{"formula": "Zr2Ni2In", "sg": "P4/mbm, No. 127", "xc": "r2SCAN", "crystallographic density Dx [g/cm3]": 8.04, "signed distance to the hull of all other phases (positive above) [meV atom⁻¹]": -73, "cohesive energy per atom [eV/atom]": 5.16, "N(EF) [per eV per atom]": 0.56}
{"formula": "NdLuO2Br2", "sg": "P4mm, No. 99", "xc": "r2SCAN+rVV10", "crystallographic density Dx [g/cm3]": 6.97, "signed distance to the hull of all other phases (positive above) [meV atom⁻¹]": 32}